Computed values

Formula	Space group	Case	Method	Enthalpy of formation [eV atom⁻¹]
Zr2TiV	Fm-3m	-	r2SCAN	-0.03
Ru3B	P63/mcm	no spin	r2SCAN	0.06